AsSF [No. 11] | r2SCAN+rVV10 | energy separation ΔE to the next valence band 0.67 eV
Nb3Cr3N [Fd-3m] | r2SCAN meta-GGA | hyperbolic bandwidth 0.00 eV | metric chroma (C*) 2 | color coordinate L* 82 | redness (a*) -1 | b* (yellowness/blueness) 2 | lowest plasma energy Ep over electric-field directions 1.89 eV